DFT results

According to r2SCAN meta-GGA, B12 Ba1 H12 (space group #159) (remark: signs depend on the cell's orientation) has an ions' part of the Pockels coefficient (r33) of -2.39 pm/V, an ions' part of the Pockels coefficient (r51) of 1.45 pm/V, an ions' part of the Pockels coefficient (r13) of 1.31 pm/V and an ions' part of the Pockels coefficient (r11) of 0.00 pm/V. At the r2SCAN meta-GGA level, Al2 S14 Si1 Y6 (space group #143) (remark: signs depend on the cell's orientation) shows an ions' part of the Pockels coefficient (r33) of -2.20 pm/V, an ions' part of the Pockels coefficient (r13) of 1.36 pm/V, an ions' part of the Pockels coefficient (r51) of 0.40 pm/V, an ions' part of the Pockels coefficient (r11) of -0.25 pm/V, an ions' part of the Pockels coefficient (r22) of -0.26 pm/V and an ions' part of the Pockels coefficient (r41) of 0.06 pm/V. According to r2SCAN and r2SCAN+rVV10, Cr1 Cu2 S4 (space group #121) (remark: signs depend on the cell's orientation) has an ions' part of the Pockels coefficient (r41) of 0.65 pm/V and an ions' part of the Pockels coefficient (r63) of 0.27 pm/V. According to r2SCAN meta-GGA, B4C (space group Cm) (remark: signs depend on the cell's orientation) has an ions' part of the Pockels coefficient (r11) of 0.07 pm/V, an ions' part of the Pockels coefficient (r42) of 0.14 pm/V, an ions' part of the Pockels coefficient (r23) of 0.10 pm/V, an ions' part of the Pockels coefficient (r13) of -0.09 pm/V, an ions' part of the Pockels coefficient (r33) of -0.15 pm/V and an ions' part of the Pockels coefficient (r62) of -0.05 pm/V. At the r2SCAN and r2SCAN+rVV10 level, As1 O1 Sb1 Sr4 (space group #107) (remark: signs depend on the cell's orientation) shows an ions' part of the Pockels coefficient (r13) of 1.20 pm/V, an ions' part of the Pockels coefficient (r33) of -0.65 pm/V and an ions' part of the Pockels coefficient (r51) of 0.71 pm/V. At the r2SCAN and r2SCAN+rVV10 level, B2 S5 Sr2 (space group #1) (remark: signs depend on the cell's orientation) shows an ions' part of the Pockels coefficient (r53) of -0.88 pm/V, an ions' part of the Pockels coefficient (r31) of -0.29 pm/V, an ions' part of the Pockels coefficient (r32) of -0.15 pm/V, an ions' part of the Pockels coefficient (r13) of -1.50 pm/V, an ions' part of the Pockels coefficient (r43) of 0.13 pm/V and an ions' part of the Pockels coefficient (r21) of 0.29 pm/V. At the r2SCAN and r2SCAN+rVV10 level, CdZnSe2 (space group P-4m2) (remark: signs depend on the cell's orientation) shows an ions' part of the Pockels coefficient (r51) of 0.72 pm/V and an ions' part of the Pockels coefficient (r13) of 0.31 pm/V.